Computed values

At the DFT (r2SCAN) level, orthorhombic Li3CuF6 in Pna21 shows an EFG V_zz (Cu) of 1.37 ×10²¹ V/m², a η_Q(Cu) of 0.55, a Cu quadrupolar coupling magnitude of 7.26 MHz and a highest ν_NQR(Cu) of 3.81 MHz.